First-principles data

Ru2FeGa in P4/mmm by r2SCAN => minimum Ru–Fe interatomic distance 2.58 angstrom, minimum Ru–Ga interatomic distance 2.58 angstrom
La6WO12 in R-3 by r2SCAN => minimum W–O interatomic distance 1.95 angstrom, minimum La–O interatomic distance 2.33 angstrom
Na2PtIr2Se6 in C2/m, No. 12 by r2SCAN => minimum Ir–Se interatomic distance 2.50 angstrom, minimum Pt–Se interatomic distance 2.53 angstrom, minimum Na–Se interatomic distance 3.00 angstrom
Ba3Cu2HgO6 in P4/mmm, No. 123 by r2SCAN+U => minimum Cu–O interatomic distance 1.97 angstrom, minimum Hg–O interatomic distance 1.97 angstrom, minimum Ba–O interatomic distance 2.70 angstrom
NiRhBi2 in P-3m1 by r2SCAN => minimum Ni–Rh interatomic distance 2.71 angstrom, minimum Ni–Bi interatomic distance 2.73 angstrom
Y2GeSe in R-3m by r2SCAN+rVV10 => minimum Y–Ge interatomic distance 2.86 angstrom, minimum Y–Se interatomic distance 2.97 angstrom
RhCuAl2 in Cmme by r2SCAN => distance between nearest aluminum atoms 2.54 angstrom, distance between nearest copper atoms 2.54 angstrom, minimum Cu–Al interatomic distance 2.55 angstrom, minimum Rh–Al interatomic distance 2.55 angstrom
Rb3PaSb3Se8 in R-3m, No. 166 by r2SCAN+rVV10 => minimum Pa–Se interatomic distance 2.87 angstrom, minimum Sb–Se interatomic distance 2.89 angstrom, minimum Rb–Se interatomic distance 3.41 angstrom
UAu2Al2 in P4/nmm, No. 129 by r2SCAN => minimum Au–Al interatomic distance 2.49 angstrom, minimum U–Al interatomic distance 3.30 angstrom
NaCuCl3 in P-1, No. 2 by r2SCAN+U+rVV10 => minimum Cu–Cl interatomic distance 2.27 angstrom, minimum Na–Cl interatomic distance 2.68 angstrom
C17H11CoN3O4 in Pc, No. 7 by r2SCAN+rVV10 => minimum C–H interatomic distance 1.08 angstrom, minimum C–O interatomic distance 1.24 angstrom, minimum C–N interatomic distance 1.33 angstrom, distance between nearest carbon atoms 1.38 angstrom, minimum Co–O interatomic distance 1.99 angstrom
CeSnCl6 in P-31c, No. 163 by r2SCAN+rVV10 => minimum Ce–Cl interatomic distance 2.64 angstrom, minimum Sn–Cl interatomic distance 2.77 angstrom